formula & symmetry & case & theory & remark & result \\
\hline
Sb2Se3 & P-3m1 & - & r²SCAN+rVV10 & - & magnetic moment 0.0 μB per atom \\
chalcopyrite BeSnP2 & - & Cr atom occupying a Sn lattice site, defect formation energy minimized over growth conditions & r²SCAN with HSE06 band edges & further charges may be stable & formation energy with Fermi level in mid gap 1.51 eV \\
YInTeO6 & P-31c & - & r²SCAN & - & rms displacement at 298 K (O, c) 0.084 Å; rms displacement at 298 K (O, perpendicular to c) 0.078 Å \\
TiV2C3 & Immm & spin-orbit: if heavy & r²SCAN with the coupling to phonons & - & Sommerfeld coefficient γ in r2SCAN, with any correction for spin-orbit coupling 9.74 mJ/(mol K²) \\
Li2S(111) [Fm-3m]/InSe(0001) [P-6m2] interface & - & - & r²SCAN+rVV10 & - & work of separation 0.310 J/m²; shortest distance across 2.73 Å; interface dipole -0.0803 eV \\
(100)-oriented HfZr4C4 surface & I4/m & 11.1 Å thick layer & r²SCAN & - & work function 3.1 eV \\
La10Sn3Sb3 & P-62m & - & r²SCAN+rVV10 & - & magnetic moment 0.4 μB per atom \\
SrLaAgTe2Se & Cmcm & - & HSE06 & - & calculated band gap 1.6 eV \\
OsOCl4 & P21/c & - & r²SCAN+rVV10 & - & energy above hull 23 meV/atom; cohesive energy 3.49 eV/atom; density 4.10 g/cm³; formation energy with spin-orbit coupling -0.708 eV/atom \\
YTiB4 & Pbam & - & r²SCAN & - & density 4.70 g/cm³; energy above competing phases 116 meV/atom; cohesive energy 6.35 eV/atom; states at Fermi level 0.35 per eV per atom \\
Mg2MnIn3S8 & C2/m & at 600 K & r²SCAN & - & cubic forces at classical thermal displacements percent of harmonic 27; four phonon percent of heat carrying phonons scattering 12; tunnelling percent of conductivity 16 \\
Co2Ag3Al3 & P4/mmm & 5 GPa & PBEsol & - & magnetic moment 0.1 μB per atom \\
TiCoSi & Pnma & - & PBEsol & - & volume 13 Å³ per atom \\
CsTl2In3I6 & C2/m & - & r²SCAN+rVV10 & - & field gradient Vzz (Cs) 6.74 ×10²¹ V/m²; field gradient's asymmetry (Cs) 0.15; quadrupole coupling size (Cs) 0.559 MHz; highest NQR line (Cs) 0.120 MHz; field gradient Vzz (Tl) -6.31 ×10²¹ V/m²; field gradient's asymmetry (Tl) 0.22 \\
UIBr3 & C2/m & - & r²SCAN+rVV10 & - & electron effective mass 6.50 electron masses \\
Hf2Co17 & R-3m & - & r²SCAN & - & volume 12 Å³ per atom \\